When the 119Sn Mössbauer spectrum of CaP2Sn2 [R-3m, no. 166] is calculated with r²SCAN+rVV10, the Sn isomer shift relative to CaSnO3 or SnO2 is 2.72 mm/s, the nuclear quadrupole splitting of Sn is 0.63 mm/s, the principal component of the electric field gradient at the tin site is -7.60 ×10²¹ V/m² and the EFG asymmetry parameter η at the Sn site is 0.00. When the 119Sn Mössbauer spectrum of AuSn2Se [R-3m] is calculated with r²SCAN+rVV10, the Sn isomer shift relative to CaSnO3 or SnO2 is 2.75 mm/s, the nuclear quadrupole splitting of Sn is -0.12 mm/s, the principal component of the electric field gradient at the tin site is 1.49 ×10²¹ V/m² and the EFG asymmetry parameter η at the Sn site is 0.00. When the 119Sn Mössbauer spectrum of YSnSe [I4/mmm] is calculated with r²SCAN+rVV10, the Sn isomer shift relative to CaSnO3 or SnO2 is 2.06 mm/s, the nuclear quadrupole splitting of Sn is 1.46 mm/s, the principal component of the electric field gradient at the tin site is -17.2 ×10²¹ V/m² and the EFG asymmetry parameter η at the Sn site is 0.39. When the 119Sn Mössbauer spectrum of CaSn2Zn2 [C2/m, no. 12] is calculated with r²SCAN, the Sn isomer shift relative to CaSnO3 or SnO2 is 1.90 mm/s, the nuclear quadrupole splitting of Sn is -0.96 mm/s, the principal component of the electric field gradient at the tin site is 10.8 ×10²¹ V/m² and the EFG asymmetry parameter η at the Sn site is 0.68. We ran r²SCAN on the 119Sn Mössbauer spectrum of AgGaSn [P4/nmm, no. 129] and found that its Sn isomer shift relative to CaSnO3 or SnO2 is 2.71 mm/s, its nuclear quadrupole splitting of Sn is 0.44 mm/s, its principal component of the electric field gradient at the tin site is -5.27 ×10²¹ V/m² and its EFG asymmetry parameter η at the Sn site is 0.00. When the 119Sn Mössbauer spectrum of Cu2S2Sn [Pm, no. 6] is calculated with r²SCAN, the Sn isomer shift relative to CaSnO3 or SnO2 is 3.53 mm/s, the nuclear quadrupole splitting of Sn is 1.07 mm/s, the principal component of the electric field gradient at the tin site is -12.8 ×10²¹ V/m² and the EFG asymmetry parameter η at the Sn site is 0.15. We ran r²SCAN on the 119Sn Mössbauer spectrum of Sr2MnSnO6 [Fm-3m] and found that its Sn isomer shift relative to CaSnO3 or SnO2 is -0.05 mm/s, its nuclear quadrupole splitting of Sn is 0.00 mm/s, its principal component of the electric field gradient at the tin site is 0.015 ×10²¹ V/m² and its EFG asymmetry parameter η at the Sn site is 0.00. We ran r²SCAN on the 119Sn Mössbauer spectrum of Ba2CaSn6 [P-3m1, no. 164] and found that its Sn isomer shift relative to CaSnO3 or SnO2 is 2.30 mm/s, its nuclear quadrupole splitting of Sn is 1.27 mm/s, its principal component of the electric field gradient at the tin site is -14.1 ×10²¹ V/m² and its EFG asymmetry parameter η at the Sn site is 0.73. When the 119Sn Mössbauer spectrum of Ba2NRh2Sn2 [C2/m, no. 12] is calculated with r²SCAN, the Sn isomer shift relative to CaSnO3 or SnO2 is 1.95 mm/s, the nuclear quadrupole splitting of Sn is -1.03 mm/s, the principal component of the electric field gradient at the tin site is 11.0 ×10²¹ V/m² and the EFG asymmetry parameter η at the Sn site is 0.93. We ran r²SCAN on the 119Sn Mössbauer spectrum of BaSnZn [P-6m2, no. 187] and found that its Sn isomer shift relative to CaSnO3 or SnO2 is 1.83 mm/s, its nuclear quadrupole splitting of Sn is 0.40 mm/s, its principal component of the electric field gradient at the tin site is -4.83 ×10²¹ V/m² and its EFG asymmetry parameter η at the Sn site is 0.00. We ran r²SCAN on the 119Sn Mössbauer spectrum of HfMoSn4 [I4/mcm, no. 140] and found that its Sn isomer shift relative to CaSnO3 or SnO2 is 2.00 mm/s, its nuclear quadrupole splitting of Sn is 1.53 mm/s, its principal component of the electric field gradient at the tin site is -18.0 ×10²¹ V/m² and its EFG asymmetry parameter η at the Sn site is 0.35. When the 119Sn Mössbauer spectrum of Br8Hg2Rb2Sn [C2/m, no. 12] is calculated with r²SCAN+rVV10, the Sn isomer shift relative to CaSnO3 or SnO2 is 4.19 mm/s, the nuclear quadrupole splitting of Sn is -1.28 mm/s, the principal component of the electric field gradient at the tin site is 15.5 ×10²¹ V/m² and the EFG asymmetry parameter η at the Sn site is 0.05.